hybrid DFT (HSE06) run on Co₄Ge₃Sb₆Se₃ (R3̄) finished: calculated energy band gap = 0.76 eV